DFT results

crystal & symmetry & theory & density of states at the Fermi energy [per eV per atom] \\
\hline
MgPt₆Zn & #123 & DFT (r2SCAN) & 0.93 \\